{"formula": "C54 TiSi2", "sg": "Fddd", "xc": "r²SCAN, harmonic, at constant volume", "lattice specific heat at 298 K in the harmonic approximation (r2SCAN) [J/(mol K)]": 63.9, "experimental value": "heat capacity 65.5 J/(mol K) (298.15 K)"}
{"formula": "Y3Al2Sn4", "sg": "C2/m, #12", "xc": "r2SCAN", "energy above the convex hull [meV atom⁻¹]": 51, "E_coh per atom [eV/atom]": 4.19, "N(E_F) [per eV per atom]": 0.36, "bare electronic specific heat coefficient γ [mJ/(mol K²)]": 7.65, "density [g/cm3]": 5.76, "formation enthalpy with spin-orbit coupling [eV/atom]": -0.570}
{"formula": "Co6Al19", "sg": "C2/m", "xc": "r2SCAN", "energy above the convex hull [meV atom⁻¹]": 9, "E_coh per atom [eV/atom]": 4.21, "N(E_F) [per eV per atom]": 0.27, "bare electronic specific heat coefficient γ [mJ/(mol K²)]": 16.0, "density [g/cm3]": 4.06}
{"formula": "ScZr3MoTc7", "sg": "P3m1, #156", "xc": "a learned potential, harmonic, on a structure that the potential relaxed and DFT didn't", "edge ratio ν_high/ν_low of the lowest-lying vibrational band gap predicted by an ML potential (1 for a gapless spectrum)": 1, "MLIP zero-point energy E_ZPE [meV atom⁻¹]": 31.0, "vibrational entropy at 298 K from a machine-learning potential [J/(mol K)]": 391}
{"formula": "ullmannite-type IrSbSe", "xc": "r2SCAN", "wavenumber of the lowest-lying optical phonon at the Brillouin zone centre (negative if imaginary) [1/cm]": 103.6, "direction-averaged CLTE at 300 K [ppm/K]": 6.674, "Grüneisen parameter at 300 K": 1.486, "heat capacity at constant pressure (300 K) [J/(mol K)]": 71.01, "absolute entropy at 298.15 K [J/(mol K)]": 95.28}
{"formula": "La3Ni4Zn2", "sg": "C2/m, #12", "xc": "r2SCAN", "energy above the convex hull [meV atom⁻¹]": 0.0, "E_coh per atom [eV/atom]": 4.05, "N(E_F) [per eV per atom]": 0.60, "bare electronic specific heat coefficient γ [mJ/(mol K²)]": 12.69, "density [g/cm3]": 7.47}
{"formula": "NiMnSe2", "sg": "P-4m2, #115", "xc": "r²SCAN+rVV10", "energy above the convex hull [meV atom⁻¹]": 146, "E_coh per atom [eV/atom]": 3.94, "N(E_F) [per eV per atom]": 0.55, "bare electronic specific heat coefficient γ [mJ/(mol K²)]": 5.24, "density [g/cm3]": 5.42}
{"formula": "MgCuAu14", "sg": "P4/mmm, #123", "xc": "r2SCAN", "energy above the convex hull [meV atom⁻¹]": 10, "E_coh per atom [eV/atom]": 3.45, "N(E_F) [per eV per atom]": 0.27, "bare electronic specific heat coefficient γ [mJ/(mol K²)]": 10.1, "density [g/cm3]": 17.25, "formation enthalpy with spin-orbit coupling [eV/atom]": -0.107}
{"formula": "RhZn7", "sg": "Fm-3m, #225", "xc": "PBEsol+DMFT", "electronic specific heat coefficient [mJ/(mol K²)]": 5.832}
{"formula": "Nb5Co", "sg": "P4/mmm", "xc": "PBEsol+DMFT", "electronic specific heat coefficient [mJ/(mol K²)]": 17.328}
{"formula": "CaMgSi", "sg": "Pnma, #62", "xc": "PBEsol", "wavenumber of the lowest-lying optical phonon at the Brillouin zone centre (negative if imaginary) [1/cm]": 119.8, "direction-averaged CLTE at 300 K [ppm/K]": 14.45, "Grüneisen parameter at 300 K": 1.352, "heat capacity at constant pressure (300 K) [J/(mol K)]": 69.99, "absolute entropy at 298.15 K [J/(mol K)]": 83.46}
{"formula": "Ba4GaSbO8", "sg": "Cmmm, #65", "xc": "r2SCAN", "vibrational contribution to the entropy at 50 K [J/(mol K)]": 32, "vibrational contribution to the entropy at 100 K [J/(mol K)]": 108, "vibrational contribution to the entropy at 200 K [J/(mol K)]": 248, "vibrational contribution to the entropy at 298 K [J/(mol K)]": 357, "vibrational contribution to the entropy at 600 K [J/(mol K)]": 580, "vibrational contribution to the entropy at 1000 K [J/(mol K)]": 752}
{"formula": "VSn3Se8", "sg": "P-3m1, #164", "case": "-0.75% biaxial strain parallel to (0001)", "xc": "PBEsol+DMFT", "electronic specific heat coefficient [mJ/(mol K²)]": 48.96}
{"formula": "Sr2NiSi2", "sg": "C2/m, #12", "xc": "r2SCAN", "energy above the convex hull [meV atom⁻¹]": 113, "E_coh per atom [eV/atom]": 3.95, "N(E_F) [per eV per atom]": 0.57, "bare electronic specific heat coefficient γ [mJ/(mol K²)]": 6.70, "density [g/cm3]": 4.13}
{"formula": "tetragonal PdO", "sg": "P42/mmc, #131", "xc": "r2SCAN", "energy above the convex hull [meV atom⁻¹]": 0.0, "E_coh per atom [eV/atom]": 4.06, "N(E_F) [per eV per atom]": 0.19, "bare electronic specific heat coefficient γ [mJ/(mol K²)]": 0.88, "density [g/cm3]": 8.13, "experimental value": "cohesive energy 741 kJ/mol, or 3.84 eV per atom (heats of formation), density 8.3 g/cm³"}
{"formula": "Zr2Ti2Fe2As3", "sg": "Amm2, #38", "xc": "PBEsol+DMFT", "electronic specific heat coefficient [mJ/(mol K²)]": 29.034}